1. tetragonal AlRu in P4/mmm: PBEsol+DMFT electronic heat capacity coefficient γ 4.566 mJ/(mol K²)
2. hexagonal Ir2LaBa3O9 in P63/mmc: r2SCAN energy above hull 0.0 meV/atom, cohesive energy 5.63 eV/atom, states at Fermi level 0.31 per eV per atom, unenhanced Sommerfeld coefficient 10.9 mJ/(mol K²), density 7.75 g/cm³, formation energy with spin-orbit coupling -2.319 eV/atom
3. CsPdH3 in P63/mmc: r2SCAN energy above hull 34 meV/atom, cohesive energy 2.60 eV/atom, states at Fermi level 0.07 per eV per atom, unenhanced Sommerfeld coefficient 0.85 mJ/(mol K²), density 4.43 g/cm³
4. orthorhombic Zn2Au3Sr2 in Cmcm: r2SCAN energy above hull 2 meV/atom, cohesive energy 3.04 eV/atom, states at Fermi level 0.39 per eV per atom, unenhanced Sommerfeld coefficient 6.37 mJ/(mol K²), density 9.19 g/cm³, formation energy with spin-orbit coupling -0.647 eV/atom
5. hexagonal PdCa2Ge3 in P6/mmm: r2SCAN energy above hull 0.0 meV/atom, cohesive energy 4.06 eV/atom, states at Fermi level 0.21 per eV per atom, unenhanced Sommerfeld coefficient 3.00 mJ/(mol K²), density 5.12 g/cm³
6. CaLa3Y2Se6 in C2/m: r²SCAN+rVV10 energy above hull 17 meV/atom, cohesive energy 5.51 eV/atom, states at Fermi level 0.46 per eV per atom, unenhanced Sommerfeld coefficient 13.0 mJ/(mol K²), density 5.88 g/cm³
7. Ba6PdN2 in C2/m: r²SCAN+rVV10 energy above hull 103 meV/atom, cohesive energy 3.50 eV/atom, states at Fermi level 0.39 per eV per atom, unenhanced Sommerfeld coefficient 8.37 mJ/(mol K²), density 4.39 g/cm³
8. orthorhombic Mo5WV2Ta in Cmc21: r2SCAN energy above hull 49 meV/atom, cohesive energy 6.03 eV/atom, states at Fermi level 0.50 per eV per atom, unenhanced Sommerfeld coefficient 10.53 mJ/(mol K²), density 11.39 g/cm³, formation energy with spin-orbit coupling -0.092 eV/atom
9. Zn2Cr2O7 in C2/c: r²SCAN+U vibrational entropy (50 K) 22 J/(mol K), vibrational entropy (100 K) 68 J/(mol K), vibrational entropy (200 K) 161 J/(mol K), vibrational entropy (298 K) 238 J/(mol K), vibrational entropy (600 K) 400 J/(mol K), vibrational entropy (1000 K) 534 J/(mol K)
10. orthorhombic Os2BaSi2 in Fddd: r2SCAN energy above hull 0.0 meV/atom, cohesive energy 6.07 eV/atom, states at Fermi level 0.25 per eV per atom, unenhanced Sommerfeld coefficient 2.90 mJ/(mol K²), density 9.30 g/cm³, formation energy with spin-orbit coupling -0.521 eV/atom
11. Pd8InGe2 in C2/m: r2SCAN energy above hull 68 meV/atom, cohesive energy 4.33 eV/atom, states at Fermi level 0.37 per eV per atom, unenhanced Sommerfeld coefficient 9.6 mJ/(mol K²), density 10.49 g/cm³
12. tetragonal WTa8 in I4/mmm: r2SCAN energy above hull 12 meV/atom, cohesive energy 7.98 eV/atom, states at Fermi level 1.09 per eV per atom, unenhanced Sommerfeld coefficient 23.13 mJ/(mol K²), density 16.94 g/cm³, formation energy with spin-orbit coupling -0.021 eV/atom